Calculated properties

crystal & theory & remark & phonon contribution to the entropy at 300 K [k_B per atom] & zero-point vibrational energy [meV per atom] \\
\hline
amorphous Si–H (88 at.% Si and 12 at.% H, density 2.281 g/cm³) & r²SCAN+rVV10 & a learned potential made the glass & 2.29 & 76.3 \\
amorphous Ti0.6Bi0.4O1.8 & r²SCAN+rVV10 & a learned potential made the glass & 2.62 & 64.9 \\
amorphous Al0.53Si0.34Y0.13O1.67 & r²SCAN+rVV10 & a learned potential made the glass & 1.76 & 92.6 \\
amorphous Si0.77Sr0.23O1.77 & r²SCAN+rVV10 & a learned potential made the glass; the cells have voids & 2.00 & 94.7 \\
amorphous Zn0.54Ge0.3Sn0.16O1.46 & r²SCAN+rVV10 & a learned potential made the glass & 2.53 & 67.5 \\
amorphous As32Si25Te43 & r²SCAN+rVV10 & a learned potential made the glass & 4.70 & 31.4 \\
amorphous SiAlOxNy (Si:Al = 76:24, O:N = 82:18) & r²SCAN+rVV10 & a learned potential made the glass & 1.58 & 103 \\
amorphous In0.75Hf0.2Ga0.05O1.6 & r²SCAN+rVV10 & a learned potential made the glass & 2.66 & 61.7 \\
amorphous SiBOxNy (Si:B = 77:23, O:N = 52:48) & r²SCAN+rVV10 & a learned potential made the glass & 1.37 & 114 \\
amorphous SiAlOxNy (Si:Al = 75:25, O:N = 27:73) & r²SCAN+rVV10 & a learned potential made the glass & 1.32 & 106 \\
amorphous Si–C–H (38 at.% Si, 38 at.% C and 24 at.% H, density 1.773 g/cm³) & r²SCAN+rVV10 & a learned potential made the glass & 1.146 & 136 \\
amorphous Fe0.79P0.21 & r²SCAN & a learned potential made the glass & 3.40 & 40.1 \\